DFT results

crystal & space group & method & result \\
\hline
LaMgAuZn2 intermetallic & Imm2, orthorhombic & r²SCAN & DOS at E_F with SOC 0.57 per eV per atom \\
Au4InSnBi2 intermetallic & Imma, orthorhombic & r²SCAN & DOS at E_F with SOC 0.45 per eV per atom \\
hafnium vanadium boride Hf2VB2 & P4/mbm, tetragonal & r²SCAN & DOS at E_F with SOC 0.33 per eV per atom; E_coh (SOC) 6.49 eV atom⁻¹ \\
Sc6SnP2Se3 & C2/m, monoclinic & r²SCAN & DOS at E_F with SOC 0.38 per eV per atom \\